Mo6 V1 W1 [P4/mmm, No. 123] / r2SCAN / bulk modulus B 270 GPa
K4BiPu3O12 [I4/mmm] / r²SCAN shifted to the HSE06 gap / calculated onset energy in excess of the band gap E_g 0.00 eV / lowest photon energy with direct absorption coefficient α_dir ≥ 10 μm⁻¹ 2.28 eV / α at 589 nm (direct transitions only) 6.6 per μm / ideal solar cell efficiency for a 0.5 μm thick absorber with direct absorption only 26.9 %
SnS2 on TeO2 / r²SCAN+rVV10 with HSE06 band edges (remark: this method failed a lab check: barrier for holes) / valence band offset of TeO2 with respect to SnS2 0.753 eV
K2 O7 Pb2 Ti2 [P-3, No. 147] / r²SCAN + spin-orbit coupling / magnitude of the valence-band spin splitting 0.00 meV / spin-splitting parameter α of the valence band 0.00 eV Å / conduction-band spin splitting 0.00 meV / spin-splitting coefficient α for conduction electrons 0.00 eV Å